* stannous oxide (space group No. 19): r²SCAN shifted to the HSE06 gap static index of refraction (electronic only) 2.64, clamped-ion dielectric permittivity ε(∞) 6.97, optical constant n at 589 nm 2.83, long-wavelength birefringence 0.399, birefringence (λ = 589 nm) 0.186, threshold energy for direct absorption of 1 per micrometer 1.60 eV [experiment: SnO (P4/nmm): refractive index = 2.78 (at 589 nm)]
* 3C-gallium(III) phosphide, Cd-Si pair (Cd_Ga–Si_Ga): hybrid DFT (HSE06) pair binding energy for Cd_Ga (q = -1) + Si_Ga (q = +1) -> (Cd_Ga-Si_Ga) (q = 0) (positive if bound) 0.39 eV
* NiPTe (space group No. 31): DFT (r2SCAN) zz component of the P electric-field-gradient tensor in its principal axis system 7.17 ×10²¹ V/m², quadrupole asymmetry parameter for phosphorus 0.11, zz component of the Ni electric-field-gradient tensor in its principal axis system 2.41 ×10²¹ V/m², quadrupole asymmetry parameter for nickel 0.22, unsigned quadrupole coupling constant (QCC) of Ni 9.46 MHz, highest nuclear quadrupole resonance frequency of nickel 4.77 MHz
* Ca5Ag2Cd (space group No. 69), Hg dopant on an Ag site (Hg_Ag), 1 in 8: DFT (r2SCAN) density of electronic states g(E) within roughly 0.4 eV on either side of the Fermi level 0.675 states/eV per atom
* Mg9InGa2 (space group No. 123): DFT (r2SCAN) ρλ product along the least favorable axis 10.7 ×10⁻¹⁶ Ω m²
* MgB (space group No. 166): DFT (r2SCAN) average Bader volume of Mg 11.6 Å3, average Bader volume of B 13.7 Å3
* CaNi4Ga8 (space group No. 139): DFT (r2SCAN) bulk modulus 121 GPa
* Hf3Ti3CoSeS (space group No. 174): hybrid DFT (HSE06) density of electronic states g(E) within roughly 0.2 eV on either side of the Fermi level 0.387 states/eV per atom, G_VRH 91.30 GPa, Young's modulus (Voigt–Reuss–Hill average) 228.5 GPa, single-crystal elastic constant C11 256.4 GPa, single-crystal elastic constant C12 93.21 GPa, single-crystal elastic constant C13 104.1 GPa